We ran PBEsol on ZrTiNi2Ge4 in P4mm (at 5 GPa) and found that its density of states within about 0.2 eV of the Fermi energy is 0.671 states/eV per atom. We ran r2SCAN and r2SCAN+rVV10 on AlGaCaSe$_{4}$ in P4/nbm and found that its highest LO frequency of the IR-active modes is 421 1/cm.